Simulation summary

[RPBE] MoTaB2 [Amm2], (111) slab (remark: on the TaB side of (111), with the saddle 0.22 eV below the gas): RPBE activation energy for H2O dissociation from the gas phase = 0.00 eV